Calculated properties

CuZn$_3$O(PO$_4$)$_2$ in No. 12
functional: HSE06
theoretical bandgap energy: 3.50 eV

YNi$_4$Au in No. 216
functional: r2SCAN
real part of the dielectric function at 633 nm: -11
Im(ε) at 633 nm: 25

MgAu2Se4 in I41/a
functional: r2SCAN
average volume per atom: 22.3 Å3/atom

RbAg$_2$BrCl$_2$ in No. 11
functional: r2SCAN+rVV10
effective hole mass along a direction tilted 3° from the c axis: 3.4 m_e
hole mass along the b-axis: 6.3 m_e
hole effective mass at 3° from the a* axis: 13 m_e

K2SrSnTe4 in I-42m
functional: PET-MAD-S 1.6 (machine-learned potential)
lowest Γ-point phonon frequency excluding acoustic modes (imaginary reported as negative): 45.10 cm⁻¹

Sr$_2$SnSb$_2$ in No. 127, (100) surface plane, 16.4 Å film
functional: r2SCAN
remark: doubtful
mean density of states in a window of roughly ±0.2 eV centred on E$_F$: 0.262 states/eV per atom

SrMgAlSn$_2$ in No. 119, substitutional gallium impurity at the tin site, 1 in 10
functional: r2SCAN+SOC
remark: doubtful: it includes the strain energy of another functional's geometry
ΔE$_{sub}$: -0.01 eV

YTa(PO$_4$)$_2$(SO$_4$) in No. 9
functional: r2SCAN
E$_{hull}$: 36 meV per atom
cohesion energy: 5.88 eV atom⁻¹
calculated density: 3.52 g/cc
ΔE$_f$ with SOC: -2.591 eV atom⁻¹

YPd$_2$B$_2$C (yttrium palladium borocarbide) in No. 139
functional: HSE12
theoretical bandgap energy: 0.00 eV
experimental value: band gap = 0 eV (a metal, no gap)

ordered Mg$_4$In$_{0.5}$Ga$_{2.5}$ in No. 82
functional: r2SCAN
average Bader charge of Mg: 1.45 e
average Bader charge of In: -1.50 e
average Bader charge of Ga: -2.02 e

Ca$_3$Ga$_9$Ge$_2$ in No. 71
functional: r2SCAN
reflectivity for light of wavelength 450 nm: 62 %
reflectivity for light of wavelength 550 nm: 63 %
reflectivity for light of wavelength 633 nm: 65 %
reflectivity for light of wavelength 650 nm: 66 %

Rb2ZrAs2S6 in P-3
functional: r2SCAN+rVV10
remark: without LO-TO splitting
top zone-centre optical mode: 390 cm⁻¹

L21 MgNi$_2$Sb
functional: LDA
mean density of states in a window of roughly ±0.2 eV centred on E$_F$: 0.421 states/eV per atom
Fermi velocity averaged over the Fermi surface: 6.276 10⁵ m/s

Mg$_3$WO$_6$ in No. 146
functional: r2SCAN
average volume per atom: 10.5 Å3/atom

K$_3$BAs$_2$ in No. 15, holes
functional: HSE06+SOC
absolute Seebeck coefficient S(T = 900 K) at doping level N = 1e+18 cm⁻³: 692 μV K⁻¹
absolute Seebeck coefficient S(T = 900 K) at doping level N = 1e+19 cm⁻³: 494 μV K⁻¹
absolute Seebeck coefficient S(T = 900 K) at doping level N = 1e+20 cm⁻³: 302 μV K⁻¹
absolute Seebeck coefficient S(T = 900 K) at doping level N = 1e+21 cm⁻³: 136 μV K⁻¹

AlB$_2$P$_2$As in No. 5, substitutional nitrogen impurity at the phosphorus site (next to 2 Al and 2 B), 1 in 12
functional: r2SCAN+rVV10
ΔE$_{sub}$: 0.24 eV

ScNiIrZn in No. 47
functional: r2SCAN
modulus of elasticity in shear: 70.0 GPa
Young's modulus: 184 GPa
Poisson's ratio: 0.32
calculated density: 10.6 g/cc
bulk modulus: 168 GPa
universal anisotropy index (5G_V/G$_R$ + K$_V$/K$_R$ − 6): 0.69

Sr$_5$CaO$_6$ in No. 12
functional: r2SCAN
lowest Γ-point phonon frequency excluding acoustic modes (imaginary reported as negative): 112.7 cm⁻¹

Rb2Mg5As4 in Cmcm, Ge on As's site, site 8f at 0 0.27 0.1
functional: HSE06
E(+1/0) - E$_{VBM}$: 0.28 eV
E$_{CBM}$ - E(+1/0): 1.82 eV
E(0/-1) - E$_{VBM}$: 0.80 eV
E$_{CBM}$ - E(0/-1): 1.30 eV

Zn$_5$In$_2$Te$_8$ in No. 119
functional: G₀W₀@r2SCAN (with r2SCAN's spin-orbit coupling added)
theoretical G0W0+SOC direct band gap: 1.51 eV
theoretical difference between the direct and fundamental band gaps (G0W0+SOC): 0.00 eV

Sr$_2$FeO$_3$ in No. 71
functional: r2SCAN+U
electric field gradient V$_{zz}$ at Sr: 0.60 ×10²¹ V/m²
electric field gradient asymmetry η at the strontium nucleus: 0.86
unsigned quadrupole coupling constant (QCC) of Sr: 4.45 MHz
highest NQR transition frequency for Sr: 0.696 MHz
electric field gradient V$_{zz}$ at Fe: 5.22 ×10²¹ V/m²
electric field gradient asymmetry η at the iron nucleus: 0.17

SmRhSi$_3$ in No. 107
functional: r2SCAN
reflectivity for light of wavelength 450 nm: 52 %
reflectivity for light of wavelength 550 nm: 55 %
reflectivity for light of wavelength 633 nm: 56 %
reflectivity for light of wavelength 650 nm: 56 %

BaH2SiP4O14 in P-1, at 300 K
functional: r2SCAN
phonon frequency below which 50% of the heat is carried: 77 cm⁻¹
phonon frequency below which 90% of the heat is carried: 456 cm⁻¹

La$_{0.8}$Mg$_{0.12}$Sr$_{0.08}$O$_{1.278}$N$_{0.082}$ glass
functional: r2SCAN+rVV10
remark: a learned potential made the glass; this method failed its lab check; its conductivities tend to be low
Allen–Feldman (AF) thermal conductivity at T = 300 K: 0.711 W/m·K
α(300 K): 0.346 mm²/s

C2H13NO12Se2U in P-1
functional: r2SCAN+rVV10
modulus of elasticity in shear: 12.5 GPa
Young's modulus: 32.3 GPa
Poisson's ratio: 0.30
calculated density: 3.37 g/cc
bulk modulus: 24.6 GPa
universal anisotropy index (5G_V/G$_R$ + K$_V$/K$_R$ − 6): 1.8

CaAuScSe$_3$ in No. 11
functional: HSE06+SOC
intrinsic thermopower along the third most conductive direction at 300 K: -123 μV K⁻¹
intrinsic thermopower along the third most conductive direction at 600 K: -123 μV K⁻¹
intrinsic thermopower along the third most conductive direction at 900 K: -116 μV K⁻¹

B$_{48}$C$_{13}$N$_{39}$ glass (ρ = 3.109 g/cm³)
functional: r2SCAN+rVV10
remark: a learned potential made the glass; the glass is under strong stress
Cahill-Pohl lower limit to the thermal conductivity at 300 K: 1.9 W/m·K
Cahill-Pohl lower limit to the thermal conductivity at high T: 4.8 W/m·K
longitudinal sound velocity v$_l$: 13.7 km s⁻¹
v$_T$: 8.33 km s⁻¹

Ti$_3$Cr$_2$Si$_3$ in No. 193
functional: r2SCAN
incompressibility: 147 GPa

film of Ba$_5$Sb$_4$(201) [Cmce] on CrSi$_2$(10-10) [P6$_2$22]
functional: r2SCAN+rVV10
d$_{min}$ (film–substrate): 2.57 Å

CaZnGe in No. 194
functional: HSE06+SOC
undoped Seebeck coefficient at 300 K in the density-of-states scattering model: 92 μV K⁻¹
undoped Seebeck coefficient at 600 K in the density-of-states scattering model: 72 μV K⁻¹
undoped Seebeck coefficient at 900 K in the density-of-states scattering model: 64 μV K⁻¹

Y$_3$Cu$_2$Au in No. 123
functional: WC
average volume per atom: 20.7 Å3/atom

MgHg2ZnTe4 in R3m, neutral Hg-on-Zn antisite, 32-atom cell
functional: PBEsol
theoretical E$_{LUMO}$ − E$_{HOMO}$: 0.000 eV
theoretical largest E$_g$ near the Fermi energy: 0.287 eV